First-principles data

We ran DFT (r2SCAN) on LaLu$_{3}$O$_{6}$ [Pmc2$_{1}$] and found that its volume of the conventional unit cell is 277.2 Å³ and its number of atoms in the cell is 20. We ran MACE-MPA-0 (machine-learned potential) on CoTe [I4/m] and found that its conventional cell volume is 310.7 Å³ and its number of atoms in the cell is 16. When RbSn$_{2}$As$_{2}$ [C2/m] is calculated with r²SCAN+rVV10, the cell volume V (10 atoms) is 293.1 Å³ and the volume per atom is 29.31 Å³. We ran DFT (r2SCAN) on Cd2ZnPuO6 [R3] and found that its unit cell volume (hexagonal axes, 30 atoms) is 380.1 Å³. We ran SCAN on K$_{2}$PdO$_{2}$ [Immm] and found that its conventional cell volume (10 atoms) is 170.0 Å³. When MgHfAg$_{4}$ [Cmmm] is calculated with DFT (PBEsol), the conventional cell volume is 210.5 Å³ and the number of atoms in the cell is 12. We ran r²SCAN-L on triuranium silicide (U$_{3}$Si) [Pm-3m] and found that its volume of the conventional unit cell is 78.26 Å³ and its number of atoms in the cell is 4. We ran DFT (PBEsol) on Ag5Cd3Al4 [P-6m2] and found that its cell volume is 206.5 Å³ and its number of formula units Z is 1.